compound & space group & system & functional & remark & result & measured \\
\hline
Fe1 Ir2 Mn6 Os1 & I4₁md, No. 109 & - & r2SCAN & - & density 11.83 g/cm³; energy above competing phases 49 meV/atom; cohesive energy 4.88 eV/atom; states at Fermi level 0.52 per eV per atom & - \\
MgCN2 & R-3m & +1.2% biaxial strain in the (0001) plane & r2SCAN & - & strain normal to the (0001) plane -0.353 % & - \\
Fe2 P2 Pa1 & I4/mmm, No. 139 & - & r2SCAN & - & shear modulus 138.2 GPa & - \\
HfMnCo2 & Fm-3m & - & r2SCAN & - & energy of formation -0.34 eV/atom & - \\
delta′-dititanium nitride & - & - & r2SCAN & - & density 4.83 g/cm³; energy above competing phases 16 meV/atom; cohesive energy 6.16 eV/atom; states at Fermi level 0.41 per eV per atom & Ti2N (P42/mnm): density 4.91 g/cm³ (X-ray density) \\
AlPS₄ (aluminum thiophosphate) & I4̄, No. 82 & - & SCAN & doubtful & hole mass (harmonic mean over directions) 1.025 m_e & - \\
Cu2 Gd1 In1 & Fm3̄m, No. 225 & - & r2SCAN & - & shear modulus 39.4 GPa; Young's modulus 103 GPa & - \\
CoB (cobalt monoboride) & I4₁/amd, No. 141 & - & r2SCAN & - & density 7.55 g/cm³; energy above competing phases 36 meV/atom; cohesive energy 5.71 eV/atom; states at Fermi level 0.38 per eV per atom & CoB (Pnma): density 7.25 g/cm³ (291 K) \\